DFT results

At the PBE against the same mixture level, Sr(OH)F·H2O in Pmc21 (compare: mixture) shows an energy in PBE above the mixture of its competing phases of 27 meV per atom. According to PBE against the same mixture, IrTeBr in P63mc (compare: mixture) has an energy in PBE above the mixture of its competing phases of 40 meV per atom. At the PBE against the same mixture level, UMnSbN in P4/nmm (compare: mixture) shows an energy in PBE above the mixture of its competing phases of 66 meV per atom. At the PBE against the same mixture level, Ni3CdInS2 in R-3m (compare: mixture) shows an energy in PBE above the mixture of its competing phases of 6 meV per atom. According to PBE against the same mixture, PbHfO3 in R3c (compare: mixture) has an energy in PBE above the mixture of its competing phases of 8 meV per atom. According to PBE against the same mixture, MgZrGe in Pnma (compare: mixture) has an energy in PBE above the mixture of its competing phases of 65 meV per atom. According to PBE against the same mixture, Sr3CaHfO6 in R-3c (compare: mixture) has an energy in PBE above the mixture of its competing phases of 40 meV per atom.